| crystal | space group | case | functional | result |
|---|---|---|---|---|
| ZrPtSi<sub>2</sub> (001) | Cmcm | 7.8 Å slab | DFT (r2SCAN) | mean distance to the nearest neighbour 2.468 Å; distance between the film's outermost nuclei 6.080 Å; shortest distance between two atoms 2.328 Å |
| TiIr (010) | Cmcm | 8.2 Å slab | DFT (r2SCAN) | mean distance to the nearest neighbour 2.638 Å; distance between the film's outermost nuclei 6.539 Å; shortest distance between two atoms 2.546 Å |
| BaCaCdSb<sub>2</sub> (100) | Cmc2<sub>1</sub> | 7.1 Å slab | hybrid DFT (HSE06) | mean distance to the nearest neighbour 3.013 Å; distance between the film's outermost nuclei 5.477 Å; shortest distance between two atoms 2.791 Å |
| Ce<sub>2</sub>Br<sub>5</sub> (001) | P2<sub>1</sub>/m | 13.4 Å slab | DFT-PBEsol | mean distance to the nearest neighbour 2.960 Å; distance between the film's outermost nuclei 11.93 Å; shortest distance between two atoms 2.913 Å |
| HgGeSe (010) | P2<sub>1</sub>/m | 4.0 Å slab | DFT-PBEsol | mean distance to the nearest neighbour 2.687 Å; distance between the film's outermost nuclei 2.191 Å; shortest distance between two atoms 2.578 Å |
| NiCu2Sn2 | P-6m2 | on the lattice of PdCu2Sn2 | DFT (r2SCAN) | mean distance to the nearest neighbour 2.600 Å; mean distance from the Ni site to its 11 nearest neighbours 2.752 Å |
| Pd<sub>8</sub>AuIn<sub>2</sub> (001) | Immm | 6.0 Å slab | DFT (r2SCAN) | mean distance to the nearest neighbour 2.698 Å; distance between the film's outermost nuclei 4.644 Å; shortest distance between two atoms 2.659 Å |
| Sc<sub>6</sub>FeZn<sub>5</sub> (001) | Immm | 20.6 Å slab | DFT (r2SCAN) | mean distance to the nearest neighbour 2.774 Å; distance between the film's outermost nuclei 18.36 Å; shortest distance between two atoms 2.636 Å |
| ZnAlPSe | R3m | +2.4% biaxial strain parallel to (0001), zero out-of-plane strain | DFT (r2SCAN) | mean distance to the nearest neighbour 2.396 Å; shortest distance from Zn to its first shell of neighbours 2.353 Å; longest distance from Zn to its first shell of neighbours 2.502 Å |
| IrNiCu<sub>3</sub>Al<sub>5</sub> | Cm | +1.5% [100]/[010] shear strain | DFT (r2SCAN) | mean distance to the nearest neighbour 2.451 Å; shortest distance from Al to its first shell of neighbours 2.428 Å; longest distance from Al to its first shell of neighbours 2.960 Å |
| BaZn<sub>3</sub>Ga (100) | I4mm | 6.7 Å slab | DFT (r2SCAN) | mean distance to the nearest neighbour 2.718 Å; distance between the film's outermost nuclei 4.864 Å; shortest distance between two atoms 2.485 Å |
| MnPtGe | P-6m2 | (11-20) surface, 6.4 Å film | DFT-PBEsol | mean distance to the nearest neighbour 2.527 Å; distance between the film's outermost nuclei 4.748 Å; shortest distance between two atoms 2.433 Å |
| YbBr<sub>2</sub> (110) | Pnnm | 9.3 Å slab | hybrid DFT (HSE06) | mean distance to the nearest neighbour 2.808 Å; distance between the film's outermost nuclei 8.898 Å; shortest distance between two atoms 2.775 Å |
| RbTlSn2Cl6 | R3 | on the lattice of RbTlPb2Cl6 | DFT-PBEsol | mean distance to the nearest neighbour 2.768 Å; mean distance from the Sn site to its 6 nearest neighbours 2.843 Å |
| Au2HgSiSeTe3 | P1 | on the lattice of Ag2HgSiSeTe3 | DFT-PBEsol | mean distance to the nearest neighbour 2.541 Å; mean distance from the Au site to its first shell of neighbours 2.758 Å |
| SmCuSi (11-20) | P6<sub>3</sub>/mmc | 4.1 Å slab | DFT-PBEsol | mean distance to the nearest neighbour 2.508 Å; distance between the film's outermost nuclei 1.995 Å; shortest distance between two atoms 2.285 Å |